Within r²SCAN+rVV10, LaRhBr (R-3m) is found to have an interband transition threshold of 0.76 eV, a plasmonic figure of merit −ε′/ε″ at 633 nm of 0.00, a solar absorptance αs (opaque) of 55 %, a spectral width of the indefinite-permittivity range of 0.00 eV and an interband ε2 averaged over 800–2500 nm of 5.5.
AgNbSe2 (P63/mmc) was studied in r2SCAN, where its interband transition threshold equals 0.58 eV, its solar absorptance αs (opaque) equals 63 %, its visible light transmittance of a 10 nm film equals 52 %, its spectral width of the indefinite-permittivity range equals 0.00 eV and its interband ε2 averaged over 800–2500 nm equals 9.3.
Within r²SCAN+rVV10, WMoTeS3 (P3m1) is found to have an interband transition threshold of 0.88 eV, a solar absorptance αs (opaque) of 62 %, a visible light transmittance of a 10 nm film of 36 %, a spectral width of the indefinite-permittivity range of 0.00 eV and an interband ε2 averaged over 800–2500 nm of 2.3.